First-principles data

* K2CoF4 (C2/m): r²SCAN+U phonon band center 207 cm⁻¹, ΘD from the first moment of the phonon DOS 396 K, largest gap in the phonon spectrum 0 cm⁻¹, vibrational energy at 0 K 38.4 meV atom⁻¹, specific heat capacity at constant volume cV (T = 298 K) 0.742 J g⁻¹ K⁻¹
* Zn2TeSe (I-42d): r²SCAN+rVV10 mean phonon frequency ⟨ω⟩ for Zn atoms 144 cm⁻¹, mean phonon frequency ⟨ω⟩ for Te atoms 121 cm⁻¹, mean phonon frequency ⟨ω⟩ for Se atoms 159 cm⁻¹
* Rb2Pd3S4 (Fddd): r²SCAN mean phonon frequency ⟨ω⟩ for Rb atoms 62 cm⁻¹, mean phonon frequency ⟨ω⟩ for Pd atoms 149 cm⁻¹, mean phonon frequency ⟨ω⟩ for S atoms 249 cm⁻¹
* BiAlO3 (Pmc21): r²SCAN mean phonon frequency ⟨ω⟩ for Bi atoms 105 cm⁻¹, mean phonon frequency ⟨ω⟩ for Al atoms 416 cm⁻¹, mean phonon frequency ⟨ω⟩ for O atoms 438 cm⁻¹
* CaMn7O12 (Im-3): r²SCAN+U phonon band center 343 cm⁻¹, ΘD from the first moment of the phonon DOS 657 K, largest gap in the phonon spectrum 0 cm⁻¹, vibrational energy at 0 K 63.7 meV atom⁻¹, specific heat capacity at constant volume cV (T = 298 K) 0.634 J g⁻¹ K⁻¹
* Ba2Zn2As3 (C2/m): r²SCAN+rVV10 phonon band center 123 cm⁻¹, ΘD from the first moment of the phonon DOS 236 K, largest gap in the phonon spectrum 21 cm⁻¹, vibrational energy at 0 K 22.9 meV atom⁻¹, specific heat capacity at constant volume cV (T = 298 K) 0.268 J g⁻¹ K⁻¹
* Ca2PtO4 (Cmmm): r²SCAN mean phonon frequency ⟨ω⟩ for Ca atoms 233 cm⁻¹, mean phonon frequency ⟨ω⟩ for Pt atoms 184 cm⁻¹, mean phonon frequency ⟨ω⟩ for O atoms 442 cm⁻¹
* Cu2ZnSnSe3S (P1): r²SCAN mean phonon frequency ⟨ω⟩ for Cu atoms 116 cm⁻¹, mean phonon frequency ⟨ω⟩ for Zn atoms 142 cm⁻¹, mean phonon frequency ⟨ω⟩ for Sn atoms 138 cm⁻¹, mean phonon frequency ⟨ω⟩ for Se atoms 156 cm⁻¹, mean phonon frequency ⟨ω⟩ for S atoms 263 cm⁻¹
* ZrCoBi (F-43m): r²SCAN mean phonon frequency ⟨ω⟩ for Zr atoms 172 cm⁻¹, mean phonon frequency ⟨ω⟩ for Co atoms 202 cm⁻¹, mean phonon frequency ⟨ω⟩ for Bi atoms 114 cm⁻¹
* LaY3Sc4O12 (Pm): r²SCAN mean phonon frequency ⟨ω⟩ for La atoms 138 cm⁻¹, mean phonon frequency ⟨ω⟩ for Y atoms 171 cm⁻¹, mean phonon frequency ⟨ω⟩ for Sc atoms 301 cm⁻¹, mean phonon frequency ⟨ω⟩ for O atoms 398 cm⁻¹
* BaSrBi2O6 (P21): r²SCAN mean phonon frequency ⟨ω⟩ for Ba atoms 94 cm⁻¹, mean phonon frequency ⟨ω⟩ for Sr atoms 125 cm⁻¹, mean phonon frequency ⟨ω⟩ for Bi atoms 132 cm⁻¹, mean phonon frequency ⟨ω⟩ for O atoms 316 cm⁻¹
* Y4CoCr3O12 (P-1): r²SCAN+U mean phonon frequency ⟨ω⟩ for Y atoms 186 cm⁻¹, mean phonon frequency ⟨ω⟩ for Co atoms 316 cm⁻¹, mean phonon frequency ⟨ω⟩ for Cr atoms 329 cm⁻¹, mean phonon frequency ⟨ω⟩ for O atoms 448 cm⁻¹
* rhombohedral cesium lead fluoride: r²SCAN mean phonon frequency ⟨ω⟩ for Cs atoms 55 cm⁻¹, mean phonon frequency ⟨ω⟩ for Pb atoms 85 cm⁻¹, mean phonon frequency ⟨ω⟩ for F atoms 168 cm⁻¹
* Nb7Ni6 (R-3m): r²SCAN mean phonon frequency ⟨ω⟩ for Nb atoms 165 cm⁻¹, mean phonon frequency ⟨ω⟩ for Ni atoms 201 cm⁻¹
* Gd2GeO5 (Pnma): r²SCAN mean phonon frequency ⟨ω⟩ for Gd atoms 138 cm⁻¹, mean phonon frequency ⟨ω⟩ for Ge atoms 284 cm⁻¹, mean phonon frequency ⟨ω⟩ for O atoms 433 cm⁻¹
* CsHoS2 (R-3m): r²SCAN+rVV10 mean phonon frequency ⟨ω⟩ for Cs atoms 67 cm⁻¹, mean phonon frequency ⟨ω⟩ for Ho atoms 106 cm⁻¹, mean phonon frequency ⟨ω⟩ for S atoms 222 cm⁻¹
* La3LuBeS7 (P63): r²SCAN mean phonon frequency ⟨ω⟩ for La atoms 101 cm⁻¹, mean phonon frequency ⟨ω⟩ for Lu atoms 116 cm⁻¹, mean phonon frequency ⟨ω⟩ for Be atoms 435 cm⁻¹, mean phonon frequency ⟨ω⟩ for S atoms 225 cm⁻¹
* Cs3TaS4 (Pnma): r²SCAN+rVV10 mean phonon frequency ⟨ω⟩ for Cs atoms 58 cm⁻¹, mean phonon frequency ⟨ω⟩ for Ta atoms 149 cm⁻¹, mean phonon frequency ⟨ω⟩ for S atoms 215 cm⁻¹
* Be3Al2Si6O18 beryl: r²SCAN mean phonon frequency ⟨ω⟩ for Be atoms 638 cm⁻¹, mean phonon frequency ⟨ω⟩ for Al atoms 414 cm⁻¹, mean phonon frequency ⟨ω⟩ for Si atoms 622 cm⁻¹, mean phonon frequency ⟨ω⟩ for O atoms 543 cm⁻¹
* ZnF3 (R-3c): r²SCAN mean phonon frequency ⟨ω⟩ for Zn atoms 224 cm⁻¹, mean phonon frequency ⟨ω⟩ for F atoms 256 cm⁻¹
* PtSc6O12 (R-3): r²SCAN phonon band center 362 cm⁻¹, ΘD from the first moment of the phonon DOS 695 K, largest gap in the phonon spectrum 21 cm⁻¹, vibrational energy at 0 K 67.4 meV atom⁻¹, specific heat capacity at constant volume cV (T = 298 K) 0.551 J g⁻¹ K⁻¹
* LaMgAuP2 (P3m1): r²SCAN mean phonon frequency ⟨ω⟩ for La atoms 113 cm⁻¹, mean phonon frequency ⟨ω⟩ for Mg atoms 231 cm⁻¹, mean phonon frequency ⟨ω⟩ for Au atoms 54 cm⁻¹, mean phonon frequency ⟨ω⟩ for P atoms 246 cm⁻¹
* YbCu4Al8 (I4/mmm): r²SCAN mean phonon frequency ⟨ω⟩ for Yb atoms 101 cm⁻¹, mean phonon frequency ⟨ω⟩ for Cu atoms 154 cm⁻¹, mean phonon frequency ⟨ω⟩ for Al atoms 264 cm⁻¹
* Na3SbO4 (sodium orthoantimonate) (P2/c): r²SCAN mean phonon frequency ⟨ω⟩ for Na atoms 214 cm⁻¹, mean phonon frequency ⟨ω⟩ for Sb atoms 231 cm⁻¹, mean phonon frequency ⟨ω⟩ for O atoms 431 cm⁻¹
* TiSnS3 (Pnma): r²SCAN+rVV10 mean phonon frequency ⟨ω⟩ for Ti atoms 186 cm⁻¹, mean phonon frequency ⟨ω⟩ for Sn atoms 87 cm⁻¹, mean phonon frequency ⟨ω⟩ for S atoms 240 cm⁻¹
* UH4C8O6 (P-1): r²SCAN+rVV10 mean phonon frequency ⟨ω⟩ for U atoms 138 cm⁻¹, mean phonon frequency ⟨ω⟩ for H atoms 1668 cm⁻¹, mean phonon frequency ⟨ω⟩ for C atoms 893 cm⁻¹, mean phonon frequency ⟨ω⟩ for O atoms 470 cm⁻¹
* Ca4SeS3 (P2/c): r²SCAN mean phonon frequency ⟨ω⟩ for Ca atoms 183 cm⁻¹, mean phonon frequency ⟨ω⟩ for Se atoms 137 cm⁻¹, mean phonon frequency ⟨ω⟩ for S atoms 211 cm⁻¹
* PdAlCr4S8 (I-4m2): r²SCAN mean phonon frequency ⟨ω⟩ for Pd atoms 117 cm⁻¹, mean phonon frequency ⟨ω⟩ for Al atoms 305 cm⁻¹, mean phonon frequency ⟨ω⟩ for Cr atoms 227 cm⁻¹, mean phonon frequency ⟨ω⟩ for S atoms 279 cm⁻¹
* I-copper tungsten sulfide: r²SCAN+rVV10 mean phonon frequency ⟨ω⟩ for Cu atoms 145 cm⁻¹, mean phonon frequency ⟨ω⟩ for W atoms 170 cm⁻¹, mean phonon frequency ⟨ω⟩ for S atoms 278 cm⁻¹
* Cd3TeSe2 (Fdd2): r²SCAN+rVV10 mean phonon frequency ⟨ω⟩ for Cd atoms 98 cm⁻¹, mean phonon frequency ⟨ω⟩ for Te atoms 110 cm⁻¹, mean phonon frequency ⟨ω⟩ for Se atoms 146 cm⁻¹
* CaScGaS4 (Imma): r²SCAN mean phonon frequency ⟨ω⟩ for Ca atoms 211 cm⁻¹, mean phonon frequency ⟨ω⟩ for Sc atoms 198 cm⁻¹, mean phonon frequency ⟨ω⟩ for Ga atoms 168 cm⁻¹, mean phonon frequency ⟨ω⟩ for S atoms 234 cm⁻¹
* Cs2ReCl6 (cesium hexachlororhenate) (Fm-3m): r²SCAN+rVV10 mean phonon frequency ⟨ω⟩ for Cs atoms 60 cm⁻¹, mean phonon frequency ⟨ω⟩ for Re atoms 134 cm⁻¹, mean phonon frequency ⟨ω⟩ for Cl atoms 181 cm⁻¹